Computed values

Calculations on Sb(BF₄)F₄ [P2₁/c, monoclinic] with r2SCAN+rVV10 yield a magnetic moment per formula unit of 0.00 μB.
With DFT-r2SCAN, we obtain for V₂Mo₃H [I4̄m2, tetragonal] a magnetic moment per formula unit of 0.00 μB.
Calculations on Na₂LiSb [P6₃/mmc, hexagonal] with DFT-PBE yield a magnetic moment per formula unit of 0.00 μB.
With DFT-r2SCAN, we obtain for FeRu₆Al₅ [Immm, orthorhombic] a magnetic moment per formula unit of 0.00 μB.
Calculations on LiCo4GaO8 [P63mc] with r2SCAN+U yield a magnetic moment per formula unit of 0.00 μB.
Calculations on delafossite AgCrO₂ [R3̄m, rhombohedral] with DFT-PBE (remark: not the ground state) yield a magnetic moment per formula unit of 3.0 μB.
Calculations on Lu₂HgSiO₆ [C2/c, monoclinic] with r2SCAN+rVV10 yield a magnetic moment per formula unit of 0.00 μB.
Calculations on SiAsH [P2₁/m, monoclinic] with r2SCAN+rVV10 yield a magnetic moment per formula unit of 0.00 μB.
Calculations on Mg₃B₅C [P6̄2m, hexagonal] with DFT-PBE yield a magnetic moment per formula unit of 0.00 μB.
Calculations on Co₁₆Al₁₅B [Cmmm, orthorhombic] with DFT-r2SCAN yield a magnetic moment per formula unit of 0.01 μB.
Calculations on ScInGaCrO6 [R3] with AK13 (remark: another spin order may be lower) yield a magnetic moment per formula unit of 3.0 μB.
With PBEsol+U, we obtain for Na₂MnSiSe₄ [P4̄, tetragonal] a magnetic moment per formula unit of 0.00 μB.
Calculations on PdAu2Zn [I4/mmm] with DFT-r2SCAN yield a magnetic moment per formula unit of 0.00 μB.
Calculations on cubic CrN with r2SCAN+D4 (remark: in its own antiferromagnetic order) yield a magnetic moment per formula unit of 0.00 μB.
Calculations on CaNi₂O₄ [C2/c, monoclinic] with r2SCAN+U yield a magnetic moment per formula unit of 0.00 μB.
Calculations on MgV2N3 [Cm] with DFT-r2SCAN yield a magnetic moment per formula unit of 0.00 μB.
With RPBE, we obtain for CoBr₂ [P3̄m1, trigonal] (remark: in its own antiferromagnetic order) a magnetic moment per formula unit of 0.00 μB.
With DFT-PBEsol, we obtain for MnZn₆Ga₆ [C2/m, monoclinic] (remark: another spin order may be lower) a magnetic moment per formula unit of 2.22 μB.
With r2SCAN+rVV10, we obtain for Hf₅Si₃N [Cmcm, orthorhombic] a magnetic moment per formula unit of 0.00 μB.
With LAK, we obtain for NbTaTi₂O₈ [C222, orthorhombic] (remark: another spin order may be lower) a magnetic moment per formula unit of 1.94 μB.
Calculations on LuHCl₂ [R3m, rhombohedral] with r2SCAN+rVV10 yield a magnetic moment per formula unit of 0.00 μB.
With DFT-HSE06, we obtain for ScGaAl₂N₄ [Cmc2₁, orthorhombic] a magnetic moment per formula unit of 0.00 μB.
Calculations on MgSn₂O₅ [Cmcm, orthorhombic] with HSE06+D3 yield a magnetic moment per formula unit of 0.00 μB.
Calculations on CaZn₂Ge₂ [I4/mmm, tetragonal] with DFT-r2SCAN yield a magnetic moment per formula unit of 0.00 μB.
With DFT-r2SCAN, we obtain for Mn₂FeSi [F4̄3m, cubic] a magnetic moment per formula unit of 7.90 μB.
With r2SCAN+rVV10, we obtain for Cs6CdPb8 [R-3] a magnetic moment per formula unit of 0.00 μB.
Calculations on Be₃HCO₃(OH) [Pm, monoclinic] with DFT-r2SCAN yield a magnetic moment per formula unit of 0.00 μB.
With DFT-r2SCAN, we obtain for Y₂Co₂Zn₃ [C2/m, monoclinic] a magnetic moment per formula unit of 0.00 μB.
With r2SCAN+rVV10, we obtain for LiSrBS₃ [Pnma, orthorhombic] a magnetic moment per formula unit of 0.00 μB.
With r2SCAN+rVV10, we obtain for Cs2NaLi3Bi2 [R3m] a magnetic moment per formula unit of 0.00 μB.
With DFT-r2SCAN, we obtain for LaNi₄Pt [Cmmm, orthorhombic] a magnetic moment per formula unit of 1.7 μB.
With DFT-r2SCAN, we obtain for Ca₂PbO₄ [Pbam, orthorhombic] a magnetic moment per formula unit of 0.00 μB.